Simulation summary

At the PBEsol+DMFT level, Ti2MnFePt2Al2 (P-4m2) shows a largest persistent d-electron local moment in the paramagnet of 1.009 μ_B, a max. d-shell μ_inst of 1.861 μ_B and a quasiparticle mass enhancement factor m*/m_b of 2.453.
At the HSE06 level, interstitial oxygen (O_{i}) in BaTa2O6 (barium metatantalate) (P-31m) (remark: further charges may be stable) shows a (0/2−) CTL above the VBM of 2.83 eV and a (0/2−) CTL below the CBM of 3.10 eV.
According to r²SCAN, Sr3Ag2Si4 (C2/m) has a reflectance trough wavelength of 530 nm and a minimum reflectance of the dip of 36 %.
According to r2SCAN+rVV10, Zn(NO3)2·2H2O (P21/c) has a n(Zn 3d) per atom summed over filled states of 10, a zinc 3d band centre (filled states only, valence band top at zero) of -4.04 eV, a n(N 2p) per atom summed over filled states of 1.8, a nitrogen 2p band centre (filled states only, valence band top at zero) of -7.88 eV, a n(H 1s) per atom summed over filled states of 0.4 and a hydrogen 1s band centre (filled states only, valence band top at zero) of -7.12 eV.
According to r²SCAN, WCoP (P-62m) has an unscreened plasma frequency of 2.35 eV, an RMS Fermi velocity of 1.91 ×10⁵ m/s, a ρλ of 18.3 ×10⁻¹⁶ Ω m², a plasma frequency along the direction where it is lowest of 2.29 eV, a maximum plasma frequency of 2.38 eV and a resistivity scaling figure of merit ρλ for the best axis of 17.6 ×10⁻¹⁶ Ω m².
According to r²SCAN, the (010) surface of Al2Ti7O15 (C2/m) (ending in Al2Ti7O15 over Al2Ti7O15) has a vacuum work function of 3.63 eV.
According to r²SCAN, Cu6Ga2Al (C2/m) has an EFG V_zz (Ga) of 1.16 ×10²¹ V/m², an asymmetry parameter η of the Ga EFG tensor of 0.02, an unsigned quadrupole coupling constant (QCC) of Ga of 4.80 MHz, a frequency of the uppermost Ga NQR line of 2.40 MHz, an EFG V_zz (Al) of -0.49 ×10²¹ V/m² and an asymmetry parameter η of the Al EFG tensor of 0.00.
At the r²SCAN level, Sr2Zn2SnSi (Pmmn) shows a D_calc of 4.81 g cm⁻³, a formation energy ΔE_cp relative to the most competing phases of 13 meV/atom, a cohesive energy of 2.97 eV atom⁻¹ and a Fermi-level density of states of 0.18 per eV per atom.